Simulation summary

Task: estimate the r²SCAN+rVV10 result for CdTe (space group P6422).
Answer: E_hull 72 meV atom⁻¹, energy of cohesion 2.36 eV atom⁻¹, ρ_calc 6.47 g/cm3 and E_form (SOC) -0.438 eV atom⁻¹
In the lab, CdTe (F-43m) shows a cohesive energy of 99 kcal/mol and a formation enthalpy of -102.6 kJ/mol (298 K). In the lab, CdTe (cubic, F-43m) shows a density of 5.87 g/cm³ (300 K).

Q: What does DFT-HSE06 give for CsK2CeF6 (space group R3, rhombohedral)?
A: The largest absolute integrated magnetization in any Ce atomic sphere is 0.93 Bohr magnetons.

Q: What does DFT-r2SCAN give for PdCu5Zn2 (space group Pbam, orthorhombic)?
A: The interband ε_2 at 3 eV is 7.1 and the interband ε_2 at 5 eV is 6.4.

Q: What does DD-RSH-CAM give for interstitial H in Ba(AsF6)F (space group P-1)?
A: The E(+/-) - E_VBM is 7.47 eV and the E_CBM - E(+/-) is 3.01 eV.

Task: estimate the r²SCAN+rVV10 result for Nb2NiTe2Se4 (space group C2/m).
Answer: normalized first moment of the occupied Te 5p projected density of states about E_F -3.00 eV, selenium 4p occupation number per atom 4.3 and normalized first moment of the occupied Se 4p projected density of states about E_F -3.21 eV

Task: estimate the r²SCAN+SOC result for n-type carriers in Sr2CaAs2 (space group Ibam, orthorhombic).
Answer: (PF/τ)_max (300 K, abs(S) ≥ 100 μV/K) 8.4 ×10¹⁰ W/(m K² s)

Q: What does r²SCAN+rVV10 give for RbRuBrCl6 (space group P1, triclinic)?
A: The average net Bader charge per Rb atom is 0.88 e, the average net Bader charge per Ru atom is 1.41 e, the average net Bader charge per Br atom is 0.14 e and the average net Bader charge per Cl atom is -0.41 e.

Q: What does DFT-r2SCAN give for La3PdGa10 (space group Pmmm, orthorhombic)?
A: The unscreened Drude plasma energy is 3.29 eV, the smallest principal value of unscreened ħω_p is 1.95 eV, the lowest plasmon energy is 13.54 eV, the solar-weighted absorptance of an optically thick sample is 43 %, the visible light transmittance of a 10 nm film is 21 % and the spectral width of the indefinite-permittivity range is 0.00 eV.

Task: estimate the r²SCAN+rVV10 result for SnO2-ZnO-WO3 glass (molar ratio 52:32:16) (remark: a learned potential made the glass; this method failed its lab check; its conductivities tend to be low).
Answer: Allen–Feldman thermal conductivity κ_AF at T = 600 K 0.769 W/mK

Q: What does r²SCAN+rVV10 give for Cs7SbH2Br2 (space group Imm2)?
A: The effective mass of holes in the c direction is 0.95 m₀ and the effective mass of holes in the a direction is 1.1 m₀.

Task: estimate the DFT-r2SCAN result for Ca2HfPt7P3 (space group I-4m2, tetragonal).
Answer: average net Bader charge per Ca atom 1.45 e, average net Bader charge per Hf atom 2.03 e, average net Bader charge per Pt atom -0.63 e and average net Bader charge per P atom -0.18 e

Task: estimate the r²SCAN+rVV10 result for AsSe2 (space group C2, monoclinic).
Answer: C44 4.7 GPa, C55 5.2 GPa, C66 18.7 GPa, C15 2.0 GPa, C25 -0.9 GPa and C35 -1.4 GPa

Task: estimate the DFT-r2SCAN result for Gd3Cu4Sn4 (space group Immm, orthorhombic).
Answer: fractional change in magnetic moment per fractional change in volume 0.02 and bulk modulus 86.8 GPa

Task: estimate the RPA, on RPBE's structures result for Ta2GeC(0001) surface (space group P63/mmc, hexagonal).
Answer: RPA adsorption energy of CO -1.81 eV

Q: What does r²SCAN+rVV10 give for the P42/mnm CoGa3(111)/F-43m ZnTe(111)B interface, lattice match 3?
A: The closest atomic contact across the interface is 2.40 angstrom and the interface dipole is -0.408 eV.

Q: What does DFT-r2SCAN give for Ca6NbO8(1 0 0) surface (space group Fm-3m, cubic) (O termination above Ca4O2, from the bulk band edges)?
A: The conduction band minimum below the vacuum level is 2.01 eV.

Q: What does DFT-r2SCAN give for Fe2IrPt6 (space group Fmmm, orthorhombic)?
A: The mean atomic volume is 14.6 A^3/atom.

Task: estimate the DFT-r2SCAN result for Cs2Ca(SeO3)2 (space group R-3m, rhombohedral).
Answer: effective mass of holes in the a–b plane 16 m₀ and effective mass of holes in the c direction 2.1 m₀

Q: What does DFT-HSE06 give for Ge on Zr's site next to La on Zr's site in monoclinic ZrO2 (space group P21/c)?
A: The E(0/-) - E_VBM is 1.12 eV, the E_CBM - E(0/-) is 4.08 eV, the E(-/3-) - E_VBM is 4.07 eV and the E_CBM - E(-/3-) is 1.14 eV.

Task: estimate the DFT-r2SCAN result for Li3MgPt2H12 (space group P-4m2).
Answer: net spin moment 0.00 μB/atom

Q: What does DFT-r2SCAN give for Ta2NbSiC4 (space group P3m1, trigonal)?
A: The calculated electronic band gap is 0.00 eV.

Task: estimate the DFT-r2SCAN result for UFe2Al10 (space group Cmcm, orthorhombic).
Answer: density of states at the Fermi level 0.45 per eV per atom

Q: What does DFT-r2SCAN give for Ba2Zr3O8 (space group C2/m, monoclinic) (at 600 K)?
A: The κ_ph is 2.5 W/mK, the monoisotopic lattice thermal conductivity is 2.5 W/mK, the lattice thermal conductivity including grain-boundary scattering (100 nm grains) is 2.0 W/mK, the lattice heat diffusivity is 1.1 mm²/s, the volumetric heat capacity at constant volume is 2.34 MJ/(m³ K) and the mode-heat-capacity-weighted average anharmonic linewidth as a percentage of frequency is 5.8.

Q: What does DFT-r2SCAN give for In2AlGa3N6 (space group P1, triclinic) (remark: doubtful: two programs disagree under PBEsol)?
A: The formation energy from the elements is -0.59 eV atom⁻¹.